First-principles data

Calculations on cubic BAs(110) on a trigonal SiO2(10-11) substrate, lattice match 2 with r2SCAN+rVV10 with HSE06 band edges yield a barrier height for holes going from BAs to SiO2 of 3.72 eV and a barrier height for electrons going from SiO2 to BAs of -2.39 eV. With DFT (r2SCAN), we obtain for LaYGe2 [Pmc21] a 4s-projected electron count per Ge site in the occupied bands of 1.3, a mean energy of the filled germanium 4s states measured from the Fermi level of -8.52 eV, a 4p-projected electron count per Ge site in the occupied bands of 2.8 and a mean energy of the filled germanium 4p states measured from the Fermi level of -2.59 eV.